DFT results

## SrAs₂O₆ [C2/c, No. 15]
r²SCAN results
unit cell volume (Z = 4): 468.0 Å³

## iron diarsenide [Pnnm, No. 58]
PET-OMAD-S (machine-learned potential) results
volume of the unit cell (6 atoms): 88.61 Å³

## Pd₈Ge₃Si [P6̄m2, No. 187]
MACE-MPA-0 (machine-learned potential) results
unit-cell volume: 182.1 Å³
number of atoms in the cell: 12
volume per atom: 15.18 Å³

## InPO [C2/m, No. 12]
rev-vdW-DF2 results
volume of the conventional unit cell (12 atoms): 232.7 Å³

## Ba₂FeGeO₆ [R3̄m, No. 166]
r2SCAN+U results
conventional cell volume (hexagonal axes): 783.6 Å³
number of atoms in the cell: 60

## γ′-vanadium(V) oxide [Pnma, No. 62]
r2SCAN+U results
unit-cell volume: 385.6 Å³
number of atoms in the cell: 28

## PbSi₆C₂Ge₅ [R3m, No. 160]
r2SCAN+rVV10 results
cell volume V (hexagonal axes, Z = 3): 804.6 Å³

## La3Ga3Al2 [Cmcm]
r²SCAN results
unit cell volume: 819.5 Å³
number of atoms in the cell: 32

## KCuTe [P6₃/mmc, No. 194]
PBEsol results
unit cell volume: 167.7 Å³
number of formula units Z: 2

## ScTiN [Pmc2₁, No. 26]
r²SCAN results
conventional cell volume (12 atoms): 169.3 Å³

## Rb3Cd2Cl7 [I4/mmm]
SevenNet-l3i5 (machine-learned potential) results
cell volume (24 atoms): 756.0 Å³

## Nb₃MoCo₄Si₄ [Pm, No. 6]
PBEsol results
volume of the unit cell: 154.0 Å³
number of formula units Z: 1
volume per atom: 12.83 Å³

## PbFCl-type gadolinium oxychloride
PBEsol results
volume of the conventional unit cell: 101.2 Å³
number of atoms in the cell: 6
volume per atom: 16.86 Å³

## MgZr₃ [Pm3̄m, No. 221]
PBEsol results
unit cell volume (Z = 1): 86.34 Å³
volume per atom: 21.58 Å³

## face-centered cubic niobium
PET-OMat-S (machine-learned potential) results
unit cell volume (4 atoms): 75.79 Å³

## Cs₂IBr [Fm3̄m, No. 225]
r²SCAN results
cell volume: 722.0 Å³
number of formula units Z: 4